{"formula": "C10H10F4N3NbO", "sg": "Cc", "xc": "r2SCAN+rVV10", "N 2p PDOS per atom integrated over occupied states": 3.5, "nitrogen 2p band centre (filled states only, valence band top at zero) [eV]": -5.54, "H 1s PDOS per atom integrated over occupied states": 0.6, "hydrogen 1s band centre (filled states only, valence band top at zero) [eV]": -6.34, "F 2p PDOS per atom integrated over occupied states": 5.5, "fluorine 2p band centre (filled states only, valence band top at zero) [eV]": -4.21}
{"formula": "scheelite SrWO4", "sg": "I41/a", "xc": "ensemble Monte Carlo (on r2SCAN's valleys corrected by HSE06)", "electron drift velocity at 300 kV/cm [10⁷ cm/s]": 0.09}
{"formula": "Zn₄AuAg", "sg": "C2/m", "xc": "r2SCAN meta-GGA", "ΔE_f [eV per atom]": -0.10}
{"formula": "Hg₂Mg₂S₃Se", "sg": "P3m1", "xc": "HLE17", "CBM effective mass [m_0]": 0.17}